Simulation summary

DFT-r2SCAN run on YbZn2As2 (No. 164) finished: modulus of elasticity in shear = 39.0 GPa, Young's modulus of elasticity = 98.4 GPa, lateral contraction ratio ν = 0.26, theoretical density = 7.39 g/cm3, bulk modulus = 68.1 GPa, universal anisotropy factor A_U = 0.20
DFT-r2SCAN run on Sc6ZnSb2 (P-62m) finished: elastic stiffness C11 = 136 GPa, elastic stiffness C12 = 47.3 GPa, elastic stiffness C13 = 49.4 GPa, elastic stiffness C33 = 96.7 GPa, elastic stiffness C44 = 48.0 GPa
DFT-r2SCAN run on CaPdPb (P-62m) finished: modulus of elasticity in shear = 25.9 GPa, Young's modulus of elasticity = 68.5 GPa, lateral contraction ratio ν = 0.32, theoretical density = 8.43 g/cm3, bulk modulus = 62.4 GPa, universal anisotropy factor A_U = 1.4
DFT-r2SCAN run on TaV2InC2 (No. 194) (remark: metallic, and in good metals electrons carry most of the heat) finished: B/G ratio = 1.43, longitudinal sound velocity v_L = 6.16 km s⁻¹, transverse speed of sound = 3.71 km s⁻¹, average sound velocity = 4.10 km s⁻¹, Debye temperature = 523 K, minimum lattice contribution to the thermal conductivity = 1.4 W/(m·K)
DFT-r2SCAN run on La4ZnGa2 (R-3m) finished: ħω_p (intraband, unscreened) = 2.51 eV, position of the lowest plasmon resonance = 11.70 eV, plasmonic quality factor −ε_1/ε_2 at 633 nm = 0.16, solar absorptivity of the opaque material = 41 %, luminous transmittance T_lum for a 10 nm thin film = 24 %, spectral width of the indefinite-permittivity range = 0.00 eV
DFT-r2SCAN run on Ba2FeScAsO3 (No. 129) finished: conduction-band effective mass parallel to the ab plane = 0.84 m_0
DFT-r2SCAN run on BaIrAsF (No. 129), Mössbauer hyperfine parameters of 193Ir finished: δ_IS (Ir, rel. to Ir metal) = -0.94 mm/s
r2SCAN+rVV10 run on P63/mmc NiSb(0001) on Im-3m W(111) finished: minimum atom–atom distance between film and substrate = 2.37 angstrom, contact potential across the interface = 0.234 eV
PET-OMat-S (machine-learned potential) run on W3RhAl4 (No. 65) finished: ΔE_f = -0.15 eV atom⁻¹
DFT-r2SCAN run on Heusler Fe2TiSn (Fm-3m), (111) surface, ending in half a plane of Sn over Fe finished: mean tensile surface stress (τ_11 + τ_22)/2 = 1.0 N/m
DFT-r2SCAN run on Co4Ni3 (No. 71) finished: intraband plasma frequency = 6.78 eV, v_F,rms = 5.12 ×10⁵ m/s, ρ_0λ product = 7.37 ×10⁻¹⁶ Ω m², lowest Drude plasma frequency = 6.24 eV, maximum plasma frequency = 7.53 eV, ρλ along the most favorable axis = 5.54 ×10⁻¹⁶ Ω m²
DFT-HSE06 run on VO3 (No. 12), (100) slab, O-terminated, with O beneath, from the bulk band edges finished: surface electron affinity χ = 6.05 eV
r2SCAN+rVV10 run on luzonite-type In0.25Ga0.75As finished: η_Q(As) = 0.00, absolute value of eQV_zz/h at the arsenic nucleus = 23.8 MHz, As NQR frequency ν_NQR (highest line) = 11.9 MHz
DFT-r2SCAN run on BiSb3O8 (No. 5), (001) plane strained biaxially by +3% finished: unit cell dimension a = 12.43 angstrom, b = 5.034 angstrom, unit-cell parameter c = 5.353 angstrom, theoretical density = 7.227 g/cm3, average nearest-neighbour interatomic distance = 2.014 angstrom, smallest first-neighbour distance of oxygen = 1.976 angstrom
DFT-r2SCAN run on β-gallia, Ca–Al complex (Ca_Ga–Al_Ga) finished: E_b for Al_Ga^× + Ca_Ga^• → (Al_Ga-Ca_Ga)^• (positive means attraction) = 0.65 eV, E_b for Al_Ga^× + Ca_Ga^× → (Al_Ga-Ca_Ga)^× (positive means attraction) = 0.07 eV, E_b for Al_Ga^× + Ca_Ga′ → (Al_Ga-Ca_Ga)′ (positive means attraction) = 0.05 eV
r2SCAN+rVV10 run on Cs2AgInCl6 double perovskite (Fm-3m) finished: average Cs Bader charge = 0.88 e, average Ag Bader charge = 0.67 e, average In Bader charge = 1.72 e, average Cl Bader charge = -0.69 e
DFT-r2SCAN run on Mo2CoPt8 (No. 12) finished: absolute value of the spin moment μ_S at the Co site (SOC included) = 2.18 μ_B, net spin moment with SOC = 2.29 μB per formula unit
rVV10 run on ordered Sn0.5Ge0.5O (No. 129), under uniaxial strain of +2% in the [100] direction finished: lowest optical phonon frequency at Γ (imaginary shown as negative) = -99.67 cm^-1
DFT (LDA) run on Pd3Cu (No. 194), (0001) slab, film 8.9 angstroms in thickness (remark: doubtful: it includes the strain energy of another functional's geometry) finished: specific surface energy = 1.80 J/m^2
DFT-r2SCAN run on KCN7 (potassium azidotetrazolate) (No. 14) finished: average electron effective mass = 7.10 m_0
HISS+SOC run on Ti3RuAl2N2 (P3m1) finished: DOS near E_F (about ±0.2 eV) = 0.360 states/eV per atom
r2SCAN+rVV10 with HSE06 band edges run on AgIn3P2Se2 (P-4m2), interstitial H, in the growth that favours it most finished: defect formation energy of the +1 charge state for E_F at the valence band edge = 0.79 eV, defect formation energy of the 0 charge state for E_F at the valence band edge = 1.72 eV, defect formation energy of the -1 charge state for E_F at the valence band edge = 2.86 eV
HSE06 + SOC run on AlxGa1−xAs (x = 0.25)/In0.125Ga0.875As0.75Sb0.25 interface, pseudomorphic on GaAs(001) finished: conduction-band edge of In0.125Ga0.875As0.75Sb0.25 above that of Al0.25Ga0.75As = -0.256 eV, valence-band edge of Al0.25Ga0.75As above that of In0.125Ga0.875As0.75Sb0.25 = -0.613 eV, calculated band gap of Al0.25Ga0.75As = 1.62 eV, calculated band gap of In0.125Ga0.875As0.75Sb0.25 = 0.754 eV
DFT-r2SCAN run on Fe2Pd (No. 227) finished: maximum on-site magnetic moment = 2.91 μ_B, μ_0M = 1.77 T, magnitude of the spin polarisation P at the Fermi energy = 53 %, E(lowest non-FM order) − E(FM) = 184 meV per magnetic atom